HSE gives GdSnMoI7O24 (space group P1) a computed minimum direct energy gap of 3.79 eV.

HSE predicts that CuAu-ordered In0.5Ga0.5Sb has a computed minimum direct energy gap of 0.40 eV, a computed Eg^SOC of 0.14 eV and a computed direct gap Eg,dir with spin-orbit coupling included of 0.14 eV. In the lab, In0.5Ga0.5Sb (alloy, F-43m) shows a band gap of 0.43 eV.

r²SCAN+rVV10 gives C6H8Li2O10S2 (space group P-1, no. 2) a computed minimum direct energy gap of 4.22 eV.

HSE predicts that O3-NaCrO2 (space group R-3m) has a computed minimum direct energy gap of 4.88 eV.